Computed values

## monoclinic WMo$_{2}$S$_{4}$ (C2/m)
r2SCAN+rVV10 results
cell volume V (Z = 2): 221.9 Å³
volume per atom: 15.85 Å³

## tetragonal Zr$_{5}$GaSn$_{2}$ (I4/mcm)
PET-OMat-S (machine-learned potential) results
unit cell volume: 694.1 Å³
number of atoms in the cell: 32
volume per atom: 21.69 Å³

## rhombohedral LiScS$_{2}$ (R$\bar{3}$m)
PBEsol results
conventional cell volume (hexagonal axes): 207.0 Å³
number of atoms in the cell: 12

## wurtzite magnesium selenide
PBEsol results
unit cell volume: 104.6 Å³
number of atoms in the cell: 4